First-principles data

crystal & symmetry & system & functional & remark & result \\
\hline
hexagonal Er2Re3Co & P63/mmc & - & PBEsol+DMFT at 600 K with a fixed double counting, paramagnetic & 4f levels left out; 4f moments left out & paramagnet's gap by DMFT 0.0 eV; mass enhancement by DMFT 1.15; electronic heat capacity coefficient γ by DMFT, per formula unit 10.7 mJ/(mol K²); instantaneous local moment by DMFT 1.525 μB; lasting local moment by DMFT 0.25 μB \\
Zn2AlTe4 & P-42m & - & r²SCAN+rVV10 & - & interband ε2 (0.5 eV) 14; interband ε2 (0.75 eV) 6.4; interband ε2 (1 eV) 3.7; interband ε2 (1.25 eV) 2.5; interband ε2 (1.5 eV) 1.5; interband ε2 (2 eV) 0.38 \\
monoclinic CsBe2Br5 & C2 & - & r²SCAN+rVV10 & - & nearest neighbours (Be–Br) 2.11 Å; nearest neighbours (Cs–Br) 3.68 Å \\
monoclinic Cs2GeSe3 & C2/m & - & r²SCAN+rVV10 & - & calculated band gap 2.0 eV \\
cubic YAu2Tl & Fm-3m & - & HSE06 & - & calculated band gap 0.0 eV \\
monoclinic As2Se3 & P21/c & arsenic self-interstitial & HSE06 & further charges may be stable & transition level above valence band (+3/+2) 0.37 eV; transition level below conduction band (+3/+2) 1.70 eV; transition level above valence band (+2/+1) 0.47 eV; transition level below conduction band (+2/+1) 1.60 eV \\
1T-VSe2 & - & - & MS2 & - & net magnetic moment 0.4 μB per atom \\
orthorhombic FeBON & Pmc21 & - & r2SCAN & - & shear modulus 136 GPa; Young's modulus 342 GPa; Poisson ratio 0.26; density 4.99 g/cm³; hydrostatic bulk modulus 235 GPa; universal anisotropy index 0.51 \\
monoclinic ThPo2Cl2 & C2/m & - & r²SCAN+rVV10 & - & electrons per atom (filled shells, Th 6d) 2.2; electrons per atom (filled shells, Th 5f) 0.6; band centre from the Fermi level (filled shells, Th 5f) -2.70 eV; electrons per atom (filled shells, Po 6p) 4.1; band centre from the Fermi level (filled shells, Po 6p) -2.32 eV; electrons per atom (filled shells, Cl 3p) 5.3 \\
AgZn2GaSe4 & I-42m & - & r2SCAN & - & electronic permittivity by r2SCAN 7.05 \\
tetragonal ThCuPO & P4/nmm & conduction electrons & r²SCAN with spin–orbit coupling & The undoped crystal's own electrons and holes change the coefficient by 10 μV/K or more up to 10²⁰ per cm³ at 300 K, up to 10²⁰ at 600 K and up to 10²⁰ at 900 K, and the second set's often at heavier doping and lower temperature too. Those values, of which some even have their sign reversed, hang on the overlap, and on giving electrons and holes the same relaxation time. r2SCAN can close a real gap & Seebeck coefficient at 600 K (doping 1e+18 per cm³) -1 μV/K; Seebeck coefficient at 600 K (doping 1e+19 per cm³) -6 μV/K; Seebeck coefficient at 600 K (doping 1e+20 per cm³) -40 μV/K; Seebeck coefficient at 600 K (doping 1e+21 per cm³) -39 μV/K \\
trigonal Na3Zn2NiF9 & P-3m1 & - & r²SCAN+U & - & formation energy -2.6 eV per atom \\